First-principles data

Task: estimate the DFT-PBEsol result for CaBa2O3 (P-3m1, #164).
Answer: elastic constant C33 155.5 GPa, elastic constant C44 48.68 GPa, Poisson's ratio (Hill average) 0.287, longitudinal speed of sound in a polycrystal 5.067 km/s, transverse speed of sound in a polycrystal 2.768 km/s and elastic Debye temperature 349.6 K

Q: What does r²SCAN+rVV10 give for SrMg2Sb2(10-11) [P-3m1] covered by CaF2(110) [Fm-3m]?
A: The work of separation is 0.64 J/m², the shortest distance across is 1.95 Å and the interface dipole is -1.59 eV.

Task: estimate the DFT-r2SCAN result for BiAsO3 (P21/c, #14).
Answer: electrons per atom (filled shells, As 4p) 1.8, band centre from the valence band top (filled shells, As 4p) -4.07 eV, electrons per atom (filled shells, O 2p) 5.0 and band centre from the valence band top (filled shells, O 2p) -3.24 eV

Task: estimate the DFT-r2SCAN result for Zn3MgBa (P42/mmc, #131).
Answer: absorption of a small sphere in water (400 to 700 nm) 19 μm²/μm³ and absorption of a small sphere in water (700 to 1350 nm) 6.2 μm²/μm³

Q: What does DFT-r2SCAN give for BaPb3O4 (I4mm)?
A: The volume is 21.4 Å³/atom.

Task: estimate the HSE06 + spin-orbit coupling result for holes in tetragonal K2SnCl6 (P4/mnc).
Answer: Seebeck coefficient at 900 K (doping 1e+18 per cm³) 836 μV/K, Seebeck coefficient at 900 K (doping 1e+19 per cm³) 638 μV/K, Seebeck coefficient at 900 K (doping 1e+20 per cm³) 440 μV/K and Seebeck coefficient at 900 K (doping 1e+21 per cm³) 244 μV/K

Task: estimate the DFT-HSE06 result for ZnIrVMg (F-43m, #216).
Answer: theoretical band gap 0.59 eV

Q: What does r²SCAN+U and PBEsol+U give for CrBeCe3S7 (P63, #173) (remark: signs depend on the cell's orientation)?
A: The piezoelectric strain coefficient (d14) is -2.5 pC/N, the piezoelectric strain coefficient (d15) is 4.5 pC/N, the piezoelectric strain coefficient (d31) is 5.3 pC/N and the piezoelectric strain coefficient (d33) is -19.4 pC/N.

Q: What does DFT-r2SCAN give for the (21-32) surface of V5Si3N (P63/mcm)?
A: The surface energy is 2.49 J/m2.

Task: estimate the DFT-PBEsol result for diindium selenide (In2Se) (P-3m1, #164) (constrained to the In2Te lattice).
Answer: density of states within about 0.2 eV of the Fermi level 0.278 states/eV per atom and mean Fermi velocity 6.968 10⁵ m/s

Task: estimate the DFT-r2SCAN result for Al3Zn2La2 (C2/m, #12).
Answer: nearest neighbours (Zn–Al) 2.63 Å, nearest neighbours (Al–Al) 2.65 Å and nearest neighbours (La–Al) 3.18 Å

Q: What does r²SCAN+rVV10 give for PaLaRb2S4 (P2/m, #10)?
A: The plasma frequency is 0.71 eV, the rms Fermi velocity is 1.19 ×10⁵ m/s, the resistivity times mean free path is 143 ×10⁻¹⁶ Ω m², the lowest plasma frequency is 0.35 eV, the highest plasma frequency is 0.84 eV and the resistivity times mean free path along best axis is 102 ×10⁻¹⁶ Ω m².

Task: estimate the PBEsol+DMFT at 600 K result for Os2RuO6 (Pnnm, #58).
Answer: magnetic ions' share of the states at the poorer edge of the gap by DMFT, taken as 0 if there is no gap or a wide band sets it 0.00 % and quasiparticle weight by DMFT 0.94

Task: estimate the DFT-r2SCAN result for MnHf (100) (Pm-3m, #221).
Answer: surface energy 1.65 J/m2

Q: What does DFT-HSE06 give for ordered Zr0.75Ti0.25O2 (P-43m, #215) (pressure: 2.5 GPa) (remark: doubtful)?
A: The mean electron mass is 2.47 m_e.

Q: What does r²SCAN+U give for Sc2Fe2O7 (Fd-3m, #227)?
A: The mean Bader charge (Fe) is 2.00 e, the mean Bader charge (Sc) is 2.15 e and the mean Bader charge (O) is -1.19 e.

Task: estimate the DFT-r2SCAN result for Sm4N2S3 (C2/m).
Answer: mean on site force constant (Sm) 182 N/m, mean on site force constant (N) 189 N/m and mean on site force constant (S) 100 N/m

Q: What does r²SCAN+U give for PuPbTlBr6 (P-31c, #163)?
A: The electrons per atom (filled shells, Pu 6d) is 1.8, the electrons per atom (filled shells, Pu 5f) is 5.2, the band centre from the valence band top (filled shells, Pu 5f) is -0.61 eV, the electrons per atom (filled shells, Br 4p) is 5.3 and the band centre from the valence band top (filled shells, Br 4p) is -2.02 eV.

Q: What does DFT-r2SCAN give for AlW2B2 (P4/mbm, #127)?
A: The states at the Fermi level is 0.35 per eV per atom.

Q: What does r²SCAN+rVV10 give for W2MoTe4Se2 (P3m1)?
A: The gap slope with pressure is 47.3 meV/GPa, the theoretical gap slope with log volume is -1.51 eV, the theoretical least direct gap slope with log volume is -1.51 eV and the hydrostatic bulk modulus is 31.9 GPa.

Task: estimate the r²SCAN+rVV10 result for SiO2(001) [I-42d] covered by NbSe3(001) [P21/m].
Answer: shortest distance across 2.03 Å and interface dipole -2.32 eV

Q: What does DFT-r2SCAN give for Mo5Ge3C (P63/mcm, #193)?
A: The rms displacement along one axis at 298 K (Mo) is 0.061 Å, the rms displacement along one axis at 298 K (Ge) is 0.065 Å and the rms displacement along one axis at 298 K (C) is 0.068 Å.

Q: What does DFT-r2SCAN give for Ag3CsSe2 (C2/m, #12)?
A: The density is 6.43 g/cm³, the energy above competing phases is -18 meV/atom and the cohesive energy is 2.93 eV/atom.

Q: What does DFT-r2SCAN give for Ni5ZnP (P4/mmm)?
A: The shear modulus is 84.3 GPa, the Young's modulus is 222 GPa, the Poisson ratio is 0.31, the density is 8.23 g/cm³, the hydrostatic bulk modulus is 200 GPa and the universal anisotropy index is 0.42.